| Formula | Symmetry | Case | Theory | Remark | Result |
|---|---|---|---|---|---|
| MgGa2S4 | R-3m | - | r2SCAN+rVV10 | - | average self-force constant of Mg 108 N/m; average self-force constant of Ga 182 N/m; average self-force constant of S 146 N/m |
| K$_{4}$H$_{2}$ClBr | No. 10 | - | PBEsol+D3 | - | lowest zone-center optical phonon frequency (negative if imaginary) 51.20 cm⁻¹ |
| BaPtAuSn$_{2}$(101) | No. 129 | terminated by 2 Ba over AuSn | r²SCAN | - | work function 1.85 eV |
| Ti8CN7 | Fm-3m | at 600 K | r²SCAN | - | median free path ℓ of the phonons that carry heat 92 nm; median v$_{g}$ of heat-carrying phonons 5.6 km/s; median τ of heat-carrying phonons 12 ps |
| LiCd$_{2}$InS$_{4}$ | No. 8 | - | r2SCAN+rVV10 | - | volume per atom 23.8 Å3/atom |
| Rh$_{2}$FeSi | No. 139 | - | r²SCAN | - | net magnetization 0.93 T; DOS spin polarization at E$_{F}$ -15 % |
| a-Si$_{0.61}$Al$_{0.15}$Mg$_{0.13}$Zr$_{0.11}$O$_{x}$N$_{y}$ (N/(N+O) = 0.45) | - | - | r2SCAN+rVV10 | a learned potential made the glass | ion-clamped dielectric constant 3.49; ε$_{s}$ 9.16 |
| Fe2MnGa | I4/mmm | - | r²SCAN | - | mean atoms-in-molecules (AIM) charge on Fe -0.05 e; mean atoms-in-molecules (AIM) charge on Mn 0.34 e; mean atoms-in-molecules (AIM) charge on Ga -0.25 e |